Calculated properties

Calculations on monoclinic trititanic acid (C2/m) with vdW-DF3-opt2 yield a formation energy from the elements of -2.63 eV per atom.